Formula; Symmetry; System; Method; Remark; Result
β-Si3N4; P6_3/m, no. 176; C_N–Si_N center; HSE; the host may rearrange around C_N–Si_N(+2); total magnetic moment in charge state +2 0 μB
CaF2; Fm-3m; La on Ca's site; HSE; -; "total magnetic moment in charge state +1 0 μB; total magnetic moment in charge state 0 1 μB"
HfZrO4; Pc, no. 7; Sc_Hf–Si_Hf center, ordered alloy; HSE; some electrons of Sc_Hf–Si_Hf(-3) may be the host's own; total magnetic moment in charge state -3 0 μB
monoclinic HfO2; P21/c; N on O's site next to interstitial Li; HSE; -; "total magnetic moment in charge state +3 1 μB; total magnetic moment in charge state +2 0 μB; total magnetic moment in charge state 0 0 μB"
wurtzite GaN; P63mc; Ca on Ga's site next to Ca on Ga's site; HSE; the host may rearrange around Ca_Ga–Ca_Ga(+1); total magnetic moment in charge state +1 1 μB
diamond-cubic Ge; Fd-3m, no. 227; Bi_Ge–H_i center; HSE; -; total magnetic moment in charge state 0 0 μB
C-type Sc2O3; -; F_O–Zr_Sc center; HSE; -; "total magnetic moment in charge state +2 0 μB; total magnetic moment in charge state +1 1 μB; total magnetic moment in charge state 0 0 μB; total magnetic moment in charge state -1 1 μB; total magnetic moment in charge state -2 0 μB"
hafnon (HfSiO4); -; P_Si–V_Si center; HSE; "P_Si–v_Si(-3) may not be converged; P_Si–v_Si can rearrange into a lower defect"; total magnetic moment in charge state -3 0 μB
2H-WSe2; -; P_Se–H_i center; HSE; -; total magnetic moment in charge state 0 0 μB
θ-Al2O3; -; F_O–Ga_Al center; HSE; -; "total magnetic moment in charge state +1 0 μB; total magnetic moment in charge state -1 0 μB"
A-La2O3; -; N_O–V_O center; HSE; "N_O–v_O(+7) has rearranged away from the named sites; N_O–v_O(+7) may not be converged; a level of N_O–v_O may be missing"; total magnetic moment in charge state +7 0 μB
4H-SiC; -; Ge_Si–P_C center; HSE; -; total magnetic moment in charge state +1 0 μB
α-quartz SiO2; -; Mg_Si–F_i center; HSE; "Mg_Si–F_i(-3) may not be converged; Mg_Si–F_i can rearrange into a lower defect"; total magnetic moment in charge state -3 0 μB
rutile SnO2; P4_2/mnm, no. 136; Zn_Sn–Zn_Sn center; HSE; the host may rearrange around Zn_Sn–Zn_Sn(0); total magnetic moment in charge state 0 0 μB
monoclinic ZrO2; P2_1/c, no. 14; Ge_Zr center; HSE; -; "total magnetic moment in charge state +1 1 μB; total magnetic moment in charge state 0 0 μB; total magnetic moment in charge state -2 0 μB"
Cu2O; Pn-3m, no. 224; Zn_Cu–V_O center; HSE; -; "total magnetic moment in charge state +1 0 μB; total magnetic moment in charge state 0 1 μB; total magnetic moment in charge state -1 0 μB"